Computed values

formula  symmetry  case  method  remark  result  lab value
NbMoOsPt  Pmm2  -  LDA  -  magnetization M 0.00 μ_B/atom  -
SbTeBr  Pnma  -  r2SCAN+rVV10  -  static relative permittivity 47.8  -
ordered Ga0.5Al0.5N  R-3m  in the InAlN2 lattice  LDA  -  calculated direct gap Eg,dir 1.588 eV  -
Hg2Ge  Fm-3m  -  PET-OMAD-S (machine-learned potential)  without LO-TO splitting  ω_max(Γ) 65 1/cm  -
AlB2-type MgB2  -  (11-20) plane strained biaxially by -1.6%  PET-OMat-S (machine-learned potential)  -  wavenumber of the lowest-lying optical phonon at the Brillouin zone centre (negative if imaginary) 334.8 1/cm  -
HfTiO4  P-4m2  -  HSEsol  -  calculated direct gap Eg,dir 3.885 eV  -
B1 SrS  -  -  PBEsol  -  cell length a 5.976 angstrom; volumetric mass density 3.724 g/cm^3; average nearest-neighbor distance ⟨dNN⟩ 2.988 angstrom; shortest S–neighbor distance in the first coordination shell 2.988 angstrom; maximum first-shell S–neighbour separation r_max 2.988 angstrom  a = 6.02 Å (298 K), density 3.7 g/cm³ (cubic, 288 K)
RbNbB2O6  P-1  -  r²SCAN  -  ΔHf -2.66 eV atom⁻¹  -